{"formula": "Ag3AuBa3 (1 0 0) surface", "sg": "C2/m", "case": "11.2 Å thin film", "xc": "r2SCAN", "nearest-neighbor distance averaged over all atoms [Å]": 3.058, "distance between the top and bottom atomic planes of the slab [Å]": 9.839, "shortest interatomic distance [Å]": 2.743}
{"formula": "FeCaBaN2 (0 1 0) surface", "sg": "C2/m", "case": "9.9 Å thin film", "xc": "r2SCAN", "remark": "not the ground state", "nearest-neighbor distance averaged over all atoms [Å]": 2.099, "distance between the top and bottom atomic planes of the slab [Å]": 7.731, "shortest interatomic distance [Å]": 1.814}
{"formula": "silver chloride (1 1 0) surface", "sg": "P42/mnm", "case": "22.5 Å thin film", "xc": "PBEsol", "nearest-neighbor distance averaged over all atoms [Å]": 2.485, "distance between the top and bottom atomic planes of the slab [Å]": 18.81, "shortest interatomic distance [Å]": 2.364}
{"formula": "SnPbBa2Se3S", "sg": "Pm", "case": "+2% strain along the [001] axis, no transverse cell relaxation", "xc": "PBEsol", "nearest-neighbor distance averaged over all atoms [Å]": 2.972, "shortest bond length from Se to its first coordination sphere [Å]": 2.836}
{"formula": "Pt3Co (1 1 0) surface", "sg": "P4/mmm", "case": "5.8 Å thin film", "xc": "r2SCAN", "nearest-neighbor distance averaged over all atoms [Å]": 2.628, "distance between the top and bottom atomic planes of the slab [Å]": 3.838, "shortest interatomic distance [Å]": 2.559}
{"formula": "VSrNO2", "sg": "Ima2", "case": "fixed SrNbNO2 cell", "xc": "HSE06", "nearest-neighbor distance averaged over all atoms [Å]": 1.921, "mean bond length between the V site and its 6 nearest neighbours [Å]": 2.061}